DFT results

W2Mo2SSe7 [Pm] was studied in GFN1-xTB (tight binding) (remark: doubtful: it relaxed to a cell whose proportions differ from the given one's by over 8%), where its volume of the unit cell (12 atoms) equals 228.7 Å³.
Within hybrid DFT (HSE06), CdGaPS [Pmn21] is found to have a volume of the unit cell of 181.3 Å³ and a number of formula units Z of 2.
AuScTe2 [I-42d] was studied in DFT (r2SCAN), where its volume of the unit cell (16 atoms) equals 529.5 Å³.
Within DFT (r2SCAN), Na2AuAs [Cmcm] is found to have a volume of the unit cell of 358.9 Å³ and a number of atoms in the cell of 16.
Within DFT-PBE, Li4MoO4 [I4/m] is found to have a volume of the unit cell (18 atoms) of 192.9 Å³ and a volume per atom of 10.72 Å³.
Within MACE-MPA-0 (machine-learned potential), InNbO4 [Cmmm] is found to have a volume of the unit cell (Z = 2) of 155.5 Å³.
Within TPSS, beta-HgS [F-43m] is found to have a volume of the unit cell (Z = 4) of 217.1 Å³ and a volume per atom of 27.14 Å³.
RbNa(IO3)2 [Pc] was studied in DFT (r2SCAN), where its volume of the unit cell (20 atoms) equals 351.8 Å³ and its volume per atom equals 17.59 Å³.
Within r2SCAN+rVV10, Li3SbBr6 [C2/m] is found to have a volume of the unit cell of 517.8 Å³ and a number of atoms in the cell of 20.
PuAmO3 [Pnma] was studied in r2SCAN+U, where its volume of the unit cell (20 atoms) equals 311.8 Å³.
Within DFT (r2SCAN), Ba3Mg4Cd2Bi6 [C2/m] is found to have a volume of the unit cell (30 atoms) of 1033 Å³.
Within DFT (r2SCAN), Cs3RbPb4Br12 [Im-3m] is found to have a volume of the unit cell of 1670 Å³ and a number of formula units Z of 2.
K4MgAsP [R3m] was studied in DFT (r2SCAN), where its volume of the unit cell (hexagonal axes, Z = 3) equals 792.2 Å³.
CaSrSn2O6 [P4/mmm] was studied in PET-OMAD-S (machine-learned potential), where its volume of the unit cell equals 131.8 Å³, its number of formula units Z equals 1 and its volume per atom equals 13.18 Å³.
Within DFT (r2SCAN), K2CdPu3O12 [P2/c] is found to have a volume of the unit cell of 580.3 Å³ and a number of formula units Z of 2.
SrSn3O4 [P-62c] was studied in DFT (r2SCAN), where its volume of the unit cell equals 290.9 Å³, its number of atoms in the cell equals 16 and its volume per atom equals 18.18 Å³.